Computed values

BiCrO3 in C2/c by r²SCAN+rVV10 → cell volume V 468.0 Å³, number of formula units Z 8, volume per atom 11.70 Å³
YHgSTe in R-3m by rev-vdW-DF2 → cell volume V (hexagonal axes, Z = 6) 670.8 Å³, volume per atom 27.95 Å³
Gd2S3-type Y2O3 in Pnma by DFT (r2SCAN) → cell volume V 256.0 Å³, number of formula units Z 4
ordered Sr0.5Ca0.5F2 in R-3m by PET-MAD-S 1.6 (machine-learned potential) → cell volume V (hexagonal axes, 18 atoms) 267.5 Å³, volume per atom 14.86 Å³